## trigonal Ag2BaS2 (0001) covered by trigonal SrMg2Bi2 (0001)
r²SCAN+rVV10 results
work of separation: 1.09 J/m²
shortest distance across: 2.44 Å
interface dipole: -0.208 eV

## Ti-Ta-W-Al compound TiTaWAl (P4mm, No. 99)
HSE06 results
density of states within about 0.4 eV of the Fermi level: 0.395 states/eV per atom

## Cu-Au-Sn compound CuAuSn (I4/mmm, No. 139)
MS-PBEl results
density of states within about 0.2 eV of the Fermi level: 0.286 states/eV per atom

## Ra2LuPuO6 (Fm-3m)
r²SCAN+U results
field gradient Vzz (Ra): 0.006 ×10²¹ V/m²
field gradient's asymmetry (Ra): 0.00
field gradient Vzz (Lu): 0.014 ×10²¹ V/m²
field gradient's asymmetry (Lu): 0.00
quadrupole coupling size (Lu): 1.22 MHz
highest NQR line (Lu): 0.261 MHz